Computed values

crystal & space group & method & result \\
\hline
Rb$_6$IBr$_2$Cl$_3$ & C2/m & r²SCAN+rVV10 & conventional cell volume 932.4 Å³; number of atoms in the cell 24 \\
Sn$_3$Si$_3$Bi & P2$_1$/c & DFT (r2SCAN) & volume of the conventional unit cell (Z = 8) 1698 Å³; volume per atom 30.33 Å³ \\